[PET-OMAD-S+D3(BJ) (machine-learned potential)] TaMoReS6 in Cm, sheet, 1 layer: cleavage energy = 0.9 J/m2
[r2SCAN+D3(BJ)] Pt3PdSe8 in R-3m, ultrathin sheet, 1 layer: cleavage energy = 0.4 J/m2
[PET-MAD-S 1.6+D3(BJ) (machine-learned potential)] HfZr2S6 in P-31m, ultrathin sheet, 1 layer: cleavage energy = 0.3 J/m2
[r2SCAN+D3(BJ)] WVS4 in Pmma, ultrathin sheet, 2 layers: cleavage energy = 0.5 J/m2
[r2SCAN+D3(BJ)] AsP in C2/m, sheet, 2 layers: cleavage energy = 0.2 J/m2
[PET-MAD-S 1.6+D3(BJ) (machine-learned potential)] AsP5 in Cm, ultrathin sheet, 1 layer: cleavage energy = 0.4 J/m2
[PBEsol+D3] berndtite (tin(IV) sulfide) in P-3m1, ultrathin sheet, 3 layers: cleavage energy = 0.4 J/m2
[rVV10] NiSe in R-3m, sheet, 4 layers: cleavage energy = 0.6 J/m2
[r2SCAN+rVV10] InSbGeTe4 in R3m, ultrathin sheet, 2 layers: cleavage energy = 0.4 J/m2
[rVV10] ordered WS1.5Te0.5 in Cm, ultrathin sheet, 2 layers: cleavage energy = 0.5 J/m2
[HSE06+D3] 12H-cadmium(II) iodide in P-3m1, ultrathin sheet, 3 layers: cleavage energy = 0.1 J/m2
[r2SCAN+D3(BJ)] silver(I) tricyanomethanide in Ima2, ultrathin sheet, 2 layers: cleavage energy = 0.3 J/m2
[HSE06+D3] SnTeS4 in P2/m, ultrathin sheet, 1 layer: cleavage energy = 0.2 J/m2
[r2SCAN+D3(BJ)] HfSeHBr in R3m, sheet, 1 layer: cleavage energy = 0.4 J/m2
[HSE06+D3] BaSeS in Cmcm, ultrathin sheet, 3 layers: cleavage energy = 0.3 J/m2
[HSE06+D3] HfZrSnSe6 in R3, ultrathin sheet, 2 layers: cleavage energy = 0.2 J/m2